DFT results

According to DFT (r2SCAN), K5BaNb6O18 (P-3m1) has a density of 5.03 g/cc, an E_hull (compound itself excluded from the hull) of 0 meV/atom, an energy of cohesion of 6.05 eV/atom and a DOS at E_F of 0.15 per eV per atom.
Experiment gives VO2 (P21/c) a density of 4.654 g/cm³. At the r²SCAN+U level, VO2(M1) (P21/c) shows a density of 4.64 g/cc and an E_hull (compound itself excluded from the hull) of 9 meV/atom.
When InP (cubic -43m, F-43m) is measured, the density is 4787 kg/m³, or 4.787 g/cm³. At the r²SCAN+rVV10 level, indium phosphide (P4₂/mnm, #136) shows a density of 4.51 g/cc.
At the r²SCAN+D4 level, copper ditelluride (P-3m1, #164) shows a density of 7.58 g/cc, an E_hull (compound itself excluded from the hull) of 46 meV/atom and a DOS at E_F of 0.50 per eV per atom.
At the r²SCAN+rVV10 level, Sc4Te5S (C2/m) shows a density of 5.11 g/cc, an E_hull (compound itself excluded from the hull) of 108 meV/atom, an energy of cohesion of 4.71 eV/atom and a DOS at E_F of 0.19 per eV per atom.
According to DFT (r2SCAN), CsUNbO₆ (P2₁/c, #14) has a density of 5.43 g/cc, an E_hull (compound itself excluded from the hull) of -21 meV/atom and an energy of cohesion of 6.32 eV/atom.
Experiment gives PbLu2Se4 (Pnma) a density of 7.8206 g/cm³ (orthorhombic, calculated from X-ray cell). At the DFT (r2SCAN) level, PbLu₂Se₄ (Pnma, #62) shows a density of 7.74 g/cc, an E_hull (compound itself excluded from the hull) of 11 meV/atom and an energy of cohesion of 4.76 eV/atom.
According to DFT (r2SCAN), VPd₁₂Al₃ (P4/mmm, #123) has a density of 10.1 g/cc.